DFT results

YbZn2As2 (P-3m1) was studied in r²SCAN, where its mean Bader charge (Yb) equals 1.45 e, its mean Bader charge (Zn) equals 0.55 e and its mean Bader charge (As) equals -1.27 e.
Within r2SCAN+rVV10, LaAg2Bi2 (Cmcm) is found to have a mean Bader charge (La) of 1.47 e, a mean Bader charge (Ag) of -0.14 e and a mean Bader charge (Bi) of -0.59 e.
Within r²SCAN, Nd2Ir2O7 pyrochlore is found to have a mean Bader charge (Nd) of 2.23 e, a mean Bader charge (Ir) of 1.78 e and a mean Bader charge (O) of -1.15 e.
Within r2SCAN+rVV10, V2Se9 (C2/c) is found to have a mean Bader charge (V) of 1.36 e and a mean Bader charge (Se) of -0.30 e.
Within r²SCAN, V2Au (#12) is found to have a mean Bader charge (V) of 0.53 e and a mean Bader charge (Au) of -1.06 e.
Within r²SCAN, SrScSi4N7 (#186) is found to have a mean Bader charge (Sr) of 1.57 e, a mean Bader charge (Sc) of 2.05 e, a mean Bader charge (Si) of 3.15 e and a mean Bader charge (N) of -2.32 e.
CaY2Se4 (#62) was studied in r2SCAN+rVV10, where its mean Bader charge (Ca) equals 1.52 e, its mean Bader charge (Y) equals 1.97 e and its mean Bader charge (Se) equals -1.37 e.
Within r2SCAN+U, UNp2F11 (#72) is found to have a mean Bader charge (U) of 2.96 e, a mean Bader charge (Np) of 2.68 e and a mean Bader charge (F) of -0.76 e.
Within r²SCAN, Sc2V2C3 (#12) is found to have a mean Bader charge (Sc) of 1.65 e, a mean Bader charge (V) of 1.20 e and a mean Bader charge (C) of -1.90 e.
La4AuSe2S (P2/m) was studied in r2SCAN+rVV10, where its mean Bader charge (La) equals 1.57 e, its mean Bader charge (Au) equals -1.82 e, its mean Bader charge (Se) equals -1.47 e and its mean Bader charge (S) equals -1.55 e.
Within r2SCAN+rVV10, V4MoSe10 (R3m) is found to have a mean Bader charge (V) of 1.36 e, a mean Bader charge (Mo) of 1.07 e and a mean Bader charge (Se) of -0.65 e.
CrMn3Ga2C2 (#156) was studied in r²SCAN, where its mean Bader charge (Cr) equals 1.00 e, its mean Bader charge (Mn) equals 0.83 e, its mean Bader charge (Ga) equals -0.33 e and its mean Bader charge (C) equals -1.41 e.
IrP3O9 (#9) was studied in r²SCAN, where its mean Bader charge (Ir) equals 1.69 e, its mean Bader charge (P) equals 3.90 e and its mean Bader charge (O) equals -1.49 e.
Within r²SCAN, RhSi4 (P3121) is found to have a mean Bader charge (Rh) of -1.32 e and a mean Bader charge (Si) of 0.33 e.
Zr2PdGa8 (#123) was studied in r²SCAN, where its mean Bader charge (Zr) equals 1.32 e, its mean Bader charge (Pd) equals -0.92 e and its mean Bader charge (Ga) equals -0.22 e.
Rb3U3NpS8 (#166) was studied in r2SCAN+rVV10, where its mean Bader charge (Rb) equals 0.81 e, its mean Bader charge (U) equals 1.99 e, its mean Bader charge (Np) equals 1.88 e and its mean Bader charge (S) equals -1.28 e.
ZrPtIn2 (#63) was studied in r²SCAN, where its mean Bader charge (Zr) equals 1.50 e, its mean Bader charge (Pt) equals -1.69 e and its mean Bader charge (In) equals 0.09 e.
Within r2SCAN+rVV10, Rb2HgCdCl6 (I4/m) is found to have a mean Bader charge (Rb) of 0.88 e, a mean Bader charge (Hg) of 0.97 e, a mean Bader charge (Cd) of 1.22 e and a mean Bader charge (Cl) of -0.66 e.
La8AsP3Se4 (R-3m) was studied in r2SCAN+rVV10, where its mean Bader charge (La) equals 1.63 e, its mean Bader charge (As) equals -1.78 e, its mean Bader charge (P) equals -1.85 e and its mean Bader charge (Se) equals -1.43 e.
Within r²SCAN, Ba3Au4Al4 (#217) is found to have a mean Bader charge (Ba) of 1.24 e, a mean Bader charge (Au) of -2.31 e and a mean Bader charge (Al) of 1.38 e.
Within r²SCAN, La8Zn2Ga (C2/m) is found to have a mean Bader charge (La) of 0.54 e, a mean Bader charge (Zn) of -1.31 e and a mean Bader charge (Ga) of -1.73 e.
Sr2BeGe2O7 (P-421m) was studied in r²SCAN, where its mean Bader charge (Sr) equals 1.66 e, its mean Bader charge (Be) equals 1.77 e, its mean Bader charge (Ge) equals 2.41 e and its mean Bader charge (O) equals -1.41 e.
Within r²SCAN, Ga3PSe3 (#31) is found to have a mean Bader charge (Ga) of 1.02 e, a mean Bader charge (P) of -0.90 e and a mean Bader charge (Se) of -0.72 e.
Within r2SCAN+rVV10, Ba2La2Sb2O (#139) is found to have a mean Bader charge (Ba) of 1.22 e, a mean Bader charge (La) of 1.38 e, a mean Bader charge (Sb) of -1.89 e and a mean Bader charge (O) of -1.43 e.